Simulation summary

formula & symmetry & case & theory & remark & result \\
\hline
tetragonal SnZnSb$_2$ & I$\bar{4}$2d & (110) in-plane biaxial strain of -3% & PBEsol & - & energy relative to the unstrained cell 16.61 meV/atom; mean in-plane stress, positive in tension -2.886 GPa \\
monoclinic ordered MgGe$_{0.5}$Si$_{0.5}$O$_3$ & Cc & uniaxially strained by -2.4% along [001] & r2SCAN & - & energy relative to the unstrained cell 4.457 meV/atom; uniaxial stress, positive in tension -5.372 GPa \\
PtPd2Au & P4/mmm & +2% biaxial strain in the (001) plane & LDA & doubtful & energy relative to the unstrained cell 5.469 meV/atom \\
tetragonal Rb$_2$GeF$_4$Br$_2$ & I4/mmm & (100) in-plane biaxial strain of +2.25%, no out-of-plane cell relaxation & PET-MAD-S 1.6+D3(BJ) (machine-learned potential) & - & energy relative to the unstrained cell 3.246 meV/atom; mean in-plane stress, positive in tension 0.888 GPa \\
orthorhombic Al$_3$BP$_3$As & Pmm2 & (001) in-plane biaxial strain of -0.75% & r2SCAN & - & energy relative to the unstrained cell 1.077 meV/atom; mean in-plane stress, positive in tension -1.253 GPa \\
trigonal Ni$_2$RhIr$_7$ & P3m1 & uniaxially strained by -3% along [0001] & HSE06 & - & energy relative to the unstrained cell 17.23 meV/atom; uniaxial stress, positive in tension -13.43 GPa \\
orthorhombic VTiHf$_2$O$_8$ & Pmm2 & uniaxially strained by +1.6% along [010] & PET-OMat-S (machine-learned potential) & - & energy relative to the unstrained cell 2.563 meV/atom; uniaxial stress, positive in tension 3.982 GPa \\
orthorhombic Pb$_5$In$_7$ & Pmm2 & (001) in-plane biaxial strain of +0.75% & HSE06 & doubtful & energy relative to the unstrained cell 0.488 meV/atom \\
In2GaTe3 & P-3m1 & +2% biaxial strain in the (0001) plane, other dimensions held & PET-MAD-S 1.6 (machine-learned potential) & - & energy relative to the unstrained cell 5.835 meV/atom; mean in-plane stress, positive in tension 1.567 GPa \\
monoclinic Ag$_2$CuC$_3$N$_3$S$_3$ & Cm & (001) in-plane biaxial strain of +3.6% & PET-OMAD-S (machine-learned potential) & - & energy relative to the unstrained cell 7.757 meV/atom; mean in-plane stress, positive in tension 1.638 GPa \\
Cu2HgSnTe4 & I-42m & +2.25% biaxial strain in the (001) plane & PET-MAD-S 1.6 (machine-learned potential) & - & energy relative to the unstrained cell 4.622 meV/atom; mean in-plane stress, positive in tension 1.091 GPa \\
VCo3 & P63/mmc & -3% biaxial strain in the (0001) plane & PET-OMat-S (machine-learned potential) & - & energy relative to the unstrained cell 32.84 meV/atom; mean in-plane stress, positive in tension -17.32 GPa \\
TiCo2Sn & P4/mmm & -0.5% biaxial strain in the (001) plane & MACE-MPA-0 (machine-learned potential) & - & energy relative to the unstrained cell 0.568 meV/atom; mean in-plane stress, positive in tension -1.273 GPa \\
tetragonal Zr$_4$N$_2$O$_5$ & I4cm & (110) in-plane biaxial strain of +1% & MACE-MPA-0+D3(BJ) (machine-learned potential) & - & energy relative to the unstrained cell 2.651 meV/atom; mean in-plane stress, positive in tension 3.447 GPa \\
HgF2 & Pnma & +2% uniaxial strain along [100] & PBEsol & - & energy relative to the unstrained cell 0.873 meV/atom; uniaxial stress, positive in tension 1.044 GPa \\